BaSrCa2P2O (I4mm) was studied in MACE-MPA-0 (machine-learned potential), where its unit cell volume equals 349.0 Å³ and its number of formula units Z equals 2.

monoclinic barium chromate(V) (C2) was studied in r2SCAN, where its unit cell volume equals 407.7 Å³, its number of atoms in the cell equals 26 and its volume per atom equals 15.68 Å³.

Within PBEsol, tetragonal Ge2HfMo2Ta (P4mm) is found to have a unit cell volume of 98.32 Å³ and a number of formula units Z of 1.

Within BEEF-vdW, SrIn2Se4 (I422) is found to have a unit cell volume of 435.2 Å³ and a number of formula units Z of 2.

Within PBEsol, LaHgHfAs3 (P21/m) is found to have a unit cell volume (Z = 2) of 267.5 Å³ and a volume per atom of 22.30 Å³.

triclinic HfMn7Mo8O48Sr16 (P-1) was studied in r²SCAN+U, where its unit cell volume equals 1033 Å³ and its number of formula units Z equals 1.

Within r2SCAN, cubic IrRu3Sr8 (Pm-3m) is found to have a unit cell volume (12 atoms) of 376.1 Å³.

Mg3TaPd4 (P4/mmm) was studied in PET-OMat-S (machine-learned potential), where its unit cell volume equals 129.7 Å³ and its number of atoms in the cell equals 8.

Within PBEsol, Li2SeO (P63mc) is found to have a unit cell volume of 107.5 Å³ and a number of formula units Z of 2.

rhombohedral BaNa4O3 (R-3) was studied in r2SCAN, where its unit cell volume (hexagonal axes, Z = 6) equals 762.2 Å³.

Within r2SCAN, monoclinic BiSeTe (C2/m) is found to have a unit cell volume of 412.3 Å³, a number of formula units Z of 4 and a volume per atom of 34.36 Å³.

Within r²SCANh, B-vanadia is found to have a unit cell volume (Z = 4) of 283.1 Å³.

orthorhombic CrLi3O4Rb2 (Ibam) was studied in PBE+U, where its unit cell volume (40 atoms) equals 579.6 Å³.

Within MACE-MPA-0 (machine-learned potential), SrRuO3 (Imma) is found to have a unit cell volume of 251.1 Å³ and a number of formula units Z of 4.

monoclinic LaNbO6Pt (P2_1/c) was studied in r2SCAN, where its unit cell volume (Z = 4) equals 464.4 Å³.

Within r2SCAN, hexagonal MnOs3Sc2 (P6_3/mmc) is found to have a unit cell volume of 195.2 Å³ and a number of atoms in the cell of 12.

tetragonal O2Sc2Se (I4/mmm) was studied in rSCAN, where its unit cell volume (10 atoms) equals 147.7 Å³ and its volume per atom equals 14.77 Å³.

Within PBE, trigonal AlGaInSb3 (P3m1) is found to have a unit cell volume (Z = 1) of 192.3 Å³.

Within RPBE, cubic indium metal (Im-3m) is found to have a unit cell volume (2 atoms) of 59.30 Å³.

Within LDA, tetragonal C2ScTlZn (P-4m2) is found to have a unit cell volume of 79.00 Å³ and a number of atoms in the cell of 5.

Within r2SCAN, tetragonal Li2P2V (P-4m2) is found to have a unit cell volume of 87.85 Å³ and a number of atoms in the cell of 5.

Within PBE+U, tetragonal Fe2Na6O5 (P4_2/mnm) is found to have a unit cell volume (26 atoms) of 416.8 Å³ and a volume per atom of 16.03 Å³.

Y2AgC (P21/m) was studied in r2SCAN, where its unit cell volume (8 atoms) equals 169.4 Å³.

orthorhombic sodium metatantalate (Cmmm) was studied in AM05, where its unit cell volume equals 256.6 Å³ and its number of atoms in the cell equals 20.

Within r²SCAN+U, orthorhombic F4PuRb (Pnma) is found to have a unit cell volume of 390.7 Å³ and a number of atoms in the cell of 24.

Within rev-vdW-DF2, ZnSnSSe (P63mc) is found to have a unit cell volume of 213.7 Å³ and a number of atoms in the cell of 8.

Ta4SeS (Imma) was studied in r²SCAN+D3(BJ), where its unit cell volume equals 432.0 Å³, its number of formula units Z equals 4 and its volume per atom equals 18.00 Å³.

Within PBEsol, triclinic AuCu2In3Ni3Pd3 (P-1) is found to have a unit cell volume of 172.7 Å³, a number of formula units Z of 1 and a volume per atom of 14.39 Å³.

monoclinic C6H8As2O4S (P2_1/m) was studied in r²SCAN+D3(BJ), where its unit cell volume equals 570.2 Å³, its number of formula units Z equals 2 and its volume per atom equals 13.58 Å³.

Within HSE12s, cubic elemental silicon (Ia-3) is found to have a unit cell volume (16 atoms) of 288.6 Å³.

rock-salt TiN (Fm-3m) was studied in HSE06, where its unit cell volume (Z = 4) equals 74.48 Å³.

Within r2SCAN, monoclinic Li3Np2S6U (C2/m) is found to have a unit cell volume (24 atoms) of 520.6 Å³.